* HfSeS/MoxW1−xSe2 (x = 0.25) bilayer: r2SCAN+rVV10 with HSE06 band edges (remark: this method failed a lab check: barrier for holes) VBM of Mo0.25W0.75Se2 relative to HfSeS 0.765 eV
* HfNBr/GaGeTe bilayer: r2SCAN+rVV10 with HSE06 band edges (remark: this method failed a lab check: barrier for holes) VBM of GaGeTe relative to HfNBr 1.742 eV
* WSi2N4 on HfNCl: r2SCAN+rVV10 with HSE06 band edges (remark: this method failed a lab check: barrier for holes) VBM of HfNCl relative to WSi2N4 -1.834 eV
* MoS2 on MoO3: r2SCAN+rVV10 with HSE06 band edges (remark: unreliable, as it has next to no gap; this method failed a lab check: barrier for holes) VBM of MoO3 relative to MoS2 -2.47 eV
* MoTeSe on PtTeS: r2SCAN+rVV10 with HSE06 band edges (remark: this method failed a lab check: barrier for holes) VBM of PtTeS relative to MoTeSe -0.565 eV
* BiOI/PbI2 bilayer: r2SCAN+rVV10 with HSE06 band edges (remark: this method failed a lab check: barrier for holes) VBM of PbI2 relative to BiOI -0.0179 eV
* ScOBr/Bi2Se3 bilayer: r2SCAN+rVV10 with HSE06 band edges (remark: this method failed a lab check: barrier for holes) VBM of Bi2Se3 relative to ScOBr 1.80 eV
* PtTe2/MoSeTe bilayer: r2SCAN+rVV10 with HSE06 band edges (remark: this method failed a lab check: barrier for holes) VBM of MoSeTe relative to PtTe2 -0.534 eV
* HfSSe/PdSe2 bilayer: r2SCAN+rVV10 with HSE06 band edges (remark: this method failed a lab check: barrier for holes) VBM of PdSe2 relative to HfSSe 0.198 eV
* MoTeS/phosphorene bilayer: r2SCAN+rVV10 with HSE06 band edges (remark: this method failed a lab check: barrier for holes) VBM of phosphorene relative to MoTeS 0.806 eV
* ZrS3/phosphorene bilayer: r2SCAN+rVV10 with HSE06 band edges (remark: this method failed a lab check: barrier for holes) VBM of phosphorene relative to ZrS3 1.25 eV
* WSSe/MoxW1−xTe2 (x = 0.75) bilayer: r2SCAN+rVV10 with HSE06 band edges (remark: this method failed a lab check: barrier for holes) VBM of Mo0.75W0.25Te2 relative to WSSe 0.215 eV
* Cu2WS4/MoTe2 bilayer: r2SCAN+rVV10 with HSE06 band edges (remark: this method failed a lab check: barrier for holes) VBM of MoTe2 relative to Cu2WS4 1.203 eV
* MoxW1−xTe2 (x = 0.25)/WSe2 bilayer: r2SCAN+rVV10 with HSE06 band edges (remark: this method failed a lab check: barrier for holes) VBM of WSe2 relative to Mo0.25W0.75Te2 -0.382 eV
* CH/HfNBr bilayer: r2SCAN+rVV10 with HSE06 band edges (remark: unreliable, as it has next to no gap; this method failed a lab check: barrier for holes) VBM of HfNBr relative to CH -1.79 eV
* PtSTe/PtSe2 bilayer: r2SCAN+rVV10 with HSE06 band edges (remark: this method failed a lab check: barrier for holes) VBM of PtSe2 relative to PtSTe -0.655 eV
* LaOCl on BiITe: r2SCAN+rVV10 with HSE06 band edges (remark: this method failed a lab check: barrier for holes) VBM of BiITe relative to LaOCl 2.28 eV